formula & space group & functional & result \\
\hline
MnRuBr5 & C2/m & r2SCAN+U+rVV10 & volume per atom 26.8 A^3/atom \\
K2PbIn2O6 & C2/m & r²SCAN & theoretical density 5.74 g/cm³; decomposition energy (negative if stable) -11 meV/atom; crystal binding energy relative to isolated atoms 4.02 eV per atom \\